Computed values

## C10H24Cu2N4O8 [P-1]
MVS results
remark: not the ground state
theoretical E_gap: 0.36 eV

## Ca3In3PdSi2 [P-62m]
DFT (r2SCAN) results
real part ε1 of the complex permittivity for 633 nm light: 6.7
imaginary permittivity ε″ at 633 nm: 26

## CoO2Sn [P63/mmc]
BLYP results
remark: doubtful: it includes the strain energy of another functional's geometry
ΔEf: -0.91 eV atom⁻¹

## BaIn3Mg [I-4m2], -0.75% uniaxial strain along [100]
DFT (r2SCAN) results
unit cell dimension c: 12.62 Å
theoretical density: 5.729 g cm⁻³
avg. NN distance rNN: 3.072 Å
shortest In–neighbor distance in the first coordination shell: 2.875 Å
maximum distance from In to its first-shell neighbors: 2.966 Å

## BaMnSe4Y [P-1]
r2SCAN+rVV10 results
electron effective mass along a: 0.11 mₑ
electron effective mass me* (4° off the b-axis): 6.4 mₑ
electron mass 3° off the ab-plane normal: 43 mₑ

## amorphous C70H30 at 1.951 g/cm³
r2SCAN+rVV10 results
remark: a learned potential made the glass
p: 4.4 GPa

## AgSSeY [R-3m]
r2SCAN+D3(BJ) results
effective mass of electrons: 0.35 mₑ

## LaAuSn [P63mc], (11-20) surface, 7.1 Å film
hybrid DFT (HSE06) results
remark: doubtful: it includes the strain energy of another functional's geometry
E_surf: 1.13 J/m2

## Cl6Cs2CuV [P-3m1]
r2SCAN + spin-orbit coupling results
spin magnetization: 0.09 T

## Cu2GeO5 [P1]
DFT (r2SCAN) results
theoretical density: 5.25 g cm⁻³
energy relative to competing phases: 43 meV/atom
cohesive energy (E_coh): 4.26 eV atom⁻¹
DOS at the Fermi level: 0.04 per eV per atom

## Cu3GaS4 [I-42m]
DFT (r2SCAN) results
average Bader volume per Cu atom: 13.0 Å³
average Bader volume per Ga atom: 12.4 Å³
average Bader volume per S atom: 23.0 Å³

## ordered Hf0.5Ti0.5Cr2 [Pmma], -4.5% uniaxial strain along [100]
r2SCAN+rVV10 results
density of electronic states g(E) within roughly 0.4 eV on either side of the Fermi level: 0.631 states/eV per atom
total energy per atom referenced to zero strain: 18.33 meV/atom
σ (uniaxial, tension positive): -9.250 GPa

## Ga3AlN4 [Cm], (10-1) surface, ending in GaAlN2 over Ga2N2 and, on the other side, ending in Ga2N2 over GaAlN2
DFT (r2SCAN) results
averaged surface energy E_surf: 1.99 J/m2
energy of filled surface states above the top of the valence band: 0.22 eV
unoccupied surface-state depth (Ec − Ess): 0.36 eV
azimuthally averaged mean surface stress (tensile > 0): -1.5 N/m

## Au6Ba12Sn [Im-3]
DFT (r2SCAN) results
elastic stiffness C11: 34.5 GPa
elastic stiffness C12: 10.1 GPa
elastic stiffness C44: 6.5 GPa

## IrSi2Y2 (100) surface [P4/mbm], 6.4 Å film
hybrid DFT (HSE06) results
theoretical E_gap: 0.00 eV

## Bi4ErPaSr2 [P2/m]
r2SCAN+rVV10 results
remark: 4f levels left out
energy above the ground-state hull: 6 meV/atom
theoretical density: 8.49 g cm⁻³
energy of formation including the spin-orbit interaction: -0.889 eV atom⁻¹

## ZrAl3-type MnPd3 (101) surface, outermost layer half a plane of Pd, subsurface Mn, Pd and Pd
DFT (r2SCAN) results
site-projected magnetic moment of the outermost Mn atoms: 4.27 Bohr magnetons

## CaNi2O4 [P2/c]
hybrid DFT (HSE06) results
electronic dielectric constant: 5.24
refractive index: 2.29
linear birefringence: 0.584
reflectance R (hν < Eg): 0.154
electronic polarizability αe: 10.9 Å³ per formula unit

## CaO6Y2Zr [R3], V_{Y}, site 3a at 0 0 0.72
r2SCAN with HSE06 band edges results
ε(+/0) − Ev: 1.10 eV
donor ionization energy (+/0): 5.13 eV
ε(2-/3-) − Ev: 1.92 eV
Ec − ε(2-/3-): 4.31 eV

## CoFeNi2 [Pmm2]
vdW-DF-C09 results
theoretical E_gap: 0.00 eV

## Zn2Zr3 [P42/mnm]
DFT (r2SCAN) results
4d-projected electron count per Zr site in the occupied bands: 3.3
zirconium 4d band centre (filled states only, Fermi level at zero): -1.24 eV
3d-projected electron count per Zn site in the occupied bands: 9.9
zinc 3d band centre (filled states only, Fermi level at zero): -7.09 eV

## AlPt2Y6 [Immm]
DFT (r2SCAN) results
hyperbolic window width: 0.00 eV
mean imaginary part of the interband dielectric function from 800 to 2500 nm: 39

## AlMgNi2 [Fm-3m]
WC results
density of electronic states g(E) within roughly 0.2 eV on either side of the Fermi level: 0.578 states/eV per atom
average band velocity magnitude at EF: 5.682 10⁵ m/s

## H4MgNiYb [P213], holes
r2SCAN + spin-orbit coupling results
remark: The undoped crystal's own electrons and holes change the coefficient by 10 μV/K or more up to 10²⁰ per cm³ at 300 K, up to 10²¹ at 600 K and up to 10²¹ at 900 K, and the second set's often at heavier doping and lower temperature too. Those values, of which some even have their sign reversed, hang on the gap, and on giving electrons and holes the same relaxation time. r2SCAN usually makes a gap too narrow. HSE06 gives these bands a gap of 1.86 eV; The holes are so heavy that they may hop rather than move in bands, which the calculation assumes
thermopower S with 1e+18 carriers/cm³ at 600 K: -347 μV/K
thermopower S with 1e+19 carriers/cm³ at 600 K: -349 μV/K
thermopower S with 1e+20 carriers/cm³ at 600 K: -370 μV/K
thermopower S with 1e+21 carriers/cm³ at 600 K: -413 μV/K